Simulation summary

We ran r2SCAN with spin–orbit coupling on holes in ZrS2 (R-3m) (remark: The undoped crystal's own electrons and holes change the coefficient by 10 μV/K or more up to 10¹⁸ per cm³ at 900 K, and the second set's often at heavier doping and lower temperature too. Those values hang on the gap, and on giving electrons and holes the same relaxation time. r2SCAN usually makes a gap too narrow. HSE06 gives these bands a gap of 1.58 eV) and found that its maximum power factor per unit relaxation time (PF/τ) at 300 K is 14 ×10¹⁰ W/(m K² s), its maximum power factor per unit relaxation time (PF/τ) at 600 K is 33 ×10¹⁰ W/(m K² s) and its maximum power factor per unit relaxation time (PF/τ) at 900 K is 61 ×10¹⁰ W/(m K² s).
When positive charge carriers (holes) in HfZrSeS<sub>5</sub> (#6) is calculated with HSE06 with spin–orbit coupling, the maximum power factor per unit relaxation time (PF/τ) at 300 K is 14 ×10¹⁰ W/(m K² s), the maximum power factor per unit relaxation time (PF/τ) at 600 K is 27 ×10¹⁰ W/(m K² s) and the maximum power factor per unit relaxation time (PF/τ) at 900 K is 39 ×10¹⁰ W/(m K² s).
When positive charge carriers (holes) in Al<sub>2</sub>Si<sub>2</sub>O<sub>7</sub> (#15) is calculated with HSE06 with spin–orbit coupling, the maximum power factor per unit relaxation time (PF/τ) at 300 K is 9.7 ×10¹⁰ W/(m K² s), the maximum power factor per unit relaxation time (PF/τ) at 600 K is 16 ×10¹⁰ W/(m K² s) and the maximum power factor per unit relaxation time (PF/τ) at 900 K is 18 ×10¹⁰ W/(m K² s).
When CB electrons in Ca<sub>4</sub>Bi<sub>2</sub>O<sub>9</sub> (#165) is calculated with HSE06 with spin–orbit coupling, the maximum power factor per unit relaxation time (PF/τ) at 300 K is 3.0 ×10¹⁰ W/(m K² s), the maximum power factor per unit relaxation time (PF/τ) at 600 K is 7.7 ×10¹⁰ W/(m K² s) and the maximum power factor per unit relaxation time (PF/τ) at 900 K is 12 ×10¹⁰ W/(m K² s).
We ran r2SCAN with spin–orbit coupling on positive charge carriers (holes) in Cu<sub>2</sub>Ga<sub>2</sub>Te<sub>3</sub>S (#5) (remark: The undoped crystal's own electrons and holes change the coefficient by 10 μV/K or more up to 10¹⁸ per cm³ at 900 K, and the second set's often at heavier doping and lower temperature too. Those values hang on the gap, and on giving electrons and holes the same relaxation time. r2SCAN usually makes a gap too narrow. HSE06 gives these bands a gap of 1.36 eV) and found that its maximum power factor per unit relaxation time (PF/τ) at 300 K is 6.9 ×10¹⁰ W/(m K² s), its maximum power factor per unit relaxation time (PF/τ) at 600 K is 26 ×10¹⁰ W/(m K² s) and its maximum power factor per unit relaxation time (PF/τ) at 900 K is 50 ×10¹⁰ W/(m K² s).
We ran HSE06 with spin–orbit coupling on CB electrons in YNiSb (#216) and found that its maximum power factor per unit relaxation time (PF/τ) at 300 K is 21 ×10¹⁰ W/(m K² s), its maximum power factor per unit relaxation time (PF/τ) at 600 K is 53 ×10¹⁰ W/(m K² s) and its maximum power factor per unit relaxation time (PF/τ) at 900 K is 89 ×10¹⁰ W/(m K² s).
We ran r2SCAN with spin–orbit coupling on positive charge carriers (holes) in Ag<sub>2</sub>Mo<sub>3</sub>Te<sub>3</sub>O<sub>16</sub> (#5) (remark: The holes are so heavy that they may hop rather than move in bands, which the calculation assumes) and found that its maximum power factor per unit relaxation time (PF/τ) at 300 K is 2.9 ×10¹⁰ W/(m K² s), its maximum power factor per unit relaxation time (PF/τ) at 600 K is 2.7 ×10¹⁰ W/(m K² s) and its maximum power factor per unit relaxation time (PF/τ) at 900 K is 2.4 ×10¹⁰ W/(m K² s).
When positive charge carriers (holes) in CdIn<sub>4</sub>As<sub>4</sub>Se (#160) is calculated with r2SCAN with spin–orbit coupling (remark: The undoped crystal's own electrons and holes change the coefficient by 10 μV/K or more up to 10¹⁸ per cm³ at 300 K, up to 10¹⁹ at 600 K and up to 10²⁰ at 900 K, and the second set's often at heavier doping and lower temperature too. Those values, of which some even have their sign reversed, hang on the gap, and on giving electrons and holes the same relaxation time. r2SCAN usually makes a gap too narrow. HSE06 gives these bands a gap of 0.35 eV), the maximum PF/τ at 600 K with a Seebeck coefficient of at least 100 μV/K in magnitude is 11 ×10¹⁰ W/(m K² s).
We ran r2SCAN with spin–orbit coupling on electrons in Mg3V2O8 (Cmce) (remark: The electrons are so heavy that they may hop rather than move in bands, which the calculation assumes) and found that its maximum power factor per unit relaxation time (PF/τ) at 600 K is 11 ×10¹⁰ W/(m K² s).
When electrons in TiO(SO4) (C2/c) is calculated with r2SCAN with spin–orbit coupling, the maximum power factor per unit relaxation time (PF/τ) at 300 K is 16 ×10¹⁰ W/(m K² s), the maximum power factor per unit relaxation time (PF/τ) at 600 K is 23 ×10¹⁰ W/(m K² s) and the maximum power factor per unit relaxation time (PF/τ) at 900 K is 24 ×10¹⁰ W/(m K² s).
We ran HSE06 with spin–orbit coupling on CB electrons in BiInTa<sub>2</sub>O<sub>8</sub> (#2) and found that its maximum power factor per unit relaxation time (PF/τ) at 300 K is 12 ×10¹⁰ W/(m K² s), its maximum power factor per unit relaxation time (PF/τ) at 600 K is 12 ×10¹⁰ W/(m K² s) and its maximum power factor per unit relaxation time (PF/τ) at 900 K is 12 ×10¹⁰ W/(m K² s).
We ran r2SCAN with spin–orbit coupling on CB electrons in Sc<sub>6</sub>TeO<sub>12</sub> (#148) and found that its maximum power factor per unit relaxation time (PF/τ) at 300 K is 7.5 ×10¹⁰ W/(m K² s), its maximum power factor per unit relaxation time (PF/τ) at 600 K is 13 ×10¹⁰ W/(m K² s) and its maximum power factor per unit relaxation time (PF/τ) at 900 K is 12 ×10¹⁰ W/(m K² s).